First-principles data

| Formula | Space group | Case | Functional | Longest center-to-vertex distance in the N coordination polyhedron [angstrom] | Relative volume variation [%] |
|---|---|---|---|---|---|
| N | Cmcm, #63 | at p = 1.5 GPa | HSE06+D3 | 1.102 | -18.56 |